- POCl<sub>3</sub> [P2<sub>1</sub>/c]: r2SCAN+D4 volume of the conventional unit cell (Z = 4) 498.2 Å³, volume per atom 24.91 Å³
- Li11Co2N7 [P1]: r2SCAN conventional cell volume (20 atoms) 183.6 Å³
- BaThO<sub>3</sub> (barium thorate) [Imma]: r2SCAN cell volume 367.0 Å³, number of atoms in the cell 20, volume per atom 18.35 Å³
- Pb<sub>2</sub>Cu<sub>2</sub>CoO<sub>2</sub>S<sub>2</sub> [I4/mmm]: MACE-MPA-0 (machine-learned potential) (remark: doubtful: it relaxed to a cell whose proportions differ from the given one's by over 8%) conventional cell volume (Z = 2) 287.1 Å³
- HfTiCr4 [Pmma]: PET-OMat-S (machine-learned potential) volume of the unit cell (12 atoms) 169.6 Å³
- In2PAs [P-4m2]: PET-OMat-S (machine-learned potential) unit-cell volume 112.1 Å³, number of formula units Z 1
- CdIrSn<sub>2</sub> [Cmcm]: PET-OMat-S (machine-learned potential) conventional cell volume (16 atoms) 345.0 Å³
- BaSrCaH<sub>4</sub>Cl<sub>2</sub> [I4mm]: r2SCAN cell volume (Z = 2) 338.6 Å³, volume per atom 18.81 Å³
- BaPtP [P2<sub>1</sub>3]: r2SCAN unit-cell volume 283.2 Å³, number of formula units Z 4
- gamma-copper(I) iodide: r2SCAN cell volume (Z = 4) 218.5 Å³
- carobbiite (potassium fluoride): PET-MAD-S 1.6 (machine-learned potential) unit cell volume (8 atoms) 150.6 Å³
- LaHgSbO [P4/nmm]: SCAN+rVV10 cell volume 181.1 Å³, number of formula units Z 2